Task: estimate the r²SCAN result for GaAlIn2Te4 (Cm).
Answer: conventional cell volume 520.7 Å³ and number of formula units Z 2

Task: estimate the r²SCAN result for V3TiO (P4/nmm).
Answer: unit cell volume 118.7 Å³, number of formula units Z 2 and volume per atom 11.87 Å³

Q: What does r²SCAN+rVV10 give for Sr3YS4 (Cmmm)?
A: The unit-cell volume is 402.6 Å³ and the number of atoms in the cell is 16.

Task: estimate the r²SCAN+rVV10 result for LiSO3F (C2/m).
Answer: conventional cell volume 292.1 Å³ and number of atoms in the cell 24

Task: estimate the r²SCAN+U+rVV10 result for Bi2Ni2O5 (P-1).
Answer: unit cell volume 256.1 Å³, number of formula units Z 2 and volume per atom 14.23 Å³

Q: What does SCAN+rVV10 give for CdBeSSe (Pmc21)?
A: The unit cell volume is 164.4 Å³, the number of formula units Z is 2 and the volume per atom is 20.55 Å³.

Q: What does r²SCAN give for Rh2LiSi (Fm-3m)?
A: The volume of the conventional unit cell (16 atoms) is 189.4 Å³.

Task: estimate the HSEsol result for ZnGa14GeN16 (P-4m2).
Answer: unit cell volume 714.2 Å³ and number of atoms in the cell 64

Task: estimate the SevenNet-l3i5 (machine-learned potential) result for Nb2Ba4O9 (P-3m1).
Answer: cell volume V (15 atoms) 265.7 Å³

Q: What does HISS give for GaRhV6 (Pm-3)?
A: The conventional cell volume is 104.2 Å³ and the number of formula units Z is 1.

Task: estimate the HSE06 result for Cu3CsO2 (P-3m1).
Answer: unit cell volume (6 atoms) 135.5 Å³

Task: estimate the SevenNet-0 (machine-learned potential) result for FeCoPdNi (Pmmm).
Answer: volume of the unit cell 49.10 Å³ and number of atoms in the cell 4